First-principles data

With rVV10, we obtain for a freestanding sheet of CaMgSbI (two layers, turned 180°, I over I) an adhesion energy between the two layers of 0.145 J m-2.